Simulation summary

1. CsPaSe3 in #221: Slack's formula on r2SCAN's elastic constants lattice thermal conductivity at 300 K by Slack's formula 5.7 W/(m K)